Computed values

Cd0.25Mg0.75S/Zn0.875Mg0.125Se heterojunction, strained to GaAs (001)
functional: HSE06 + SOC
electron barrier from Cd0.25Mg0.75S into Zn0.875Mg0.125Se: -0.086 eV
hole barrier from Cd0.25Mg0.75S into Zn0.875Mg0.125Se: -1.201 eV
computed band gap of Cd0.25Mg0.75S: 3.705 eV
computed band gap of Zn0.875Mg0.125Se: 2.418 eV

InSb/In0.75Ga0.25Sb on InSb(110)
functional: HSE06 + SOC
remark: a layer has next to no gap
electron barrier from InSb into In0.75Ga0.25Sb: -0.153 eV
hole barrier from InSb into In0.75Ga0.25Sb: -0.036 eV
computed band gap of InSb: 0.077 eV
computed band gap of In0.75Ga0.25Sb: -0.112 eV

Si0.90625Ge0.09375/Si0.5625Ge0.4375 heterojunction, strained to Si (001)
functional: HSE06 + SOC
electron barrier from Si0.90625Ge0.09375 into Si0.5625Ge0.4375: 0.125 eV
hole barrier from Si0.90625Ge0.09375 into Si0.5625Ge0.4375: -0.355 eV
computed band gap of Si0.90625Ge0.09375: 1.046 eV
computed band gap of Si0.5625Ge0.4375: 0.816 eV

NaTa0.25Sb0.75O3/AgNbO3 heterojunction, strained to NaTa0.25Sb0.75O3 (001)
functional: a dielectric-dependent hybrid + SOC
remark: this method failed a lab check: barrier for electrons
electron barrier from NaTa0.25Sb0.75O3 into AgNbO3: -0.891 eV